Computed values

Co4CuAg (P4/mmm) | r2SCAN (remark: another spin order may be lower) | total magnetic moment per formula unit 7.18 μB
Pd1 Tl1 (No. 191) | r2SCAN+rVV10 | total magnetic moment per formula unit 0.00 μB
Dy2 H2 N1 (No. 164) | r2SCAN+rVV10 (remark: 4f moments left out) | total magnetic moment per formula unit 0.00 μB
MnPa2O6 (C2/c) | r2SCAN (remark: the magnetic order is undecided) | total magnetic moment per formula unit 0.00 μB